r2SCAN+rVV10 gives Bi3IrI2 in C2/m a volume of the conventional unit cell of 777.6 Å³, a number of atoms in the cell of 24 and a volume per atom of 32.40 Å³.

LDA gives GeCd2Zn3O6 in R3 a volume of the conventional unit cell (hexagonal axes, Z = 3) of 472.6 Å³.